First-principles data

[r2SCAN+rVV10] Y2AtCl2 in C2/m: ΔE_hull = 4 meV per atom, ρ = 5.23 g/cm^3, E_form (SOC) = -1.812 eV atom⁻¹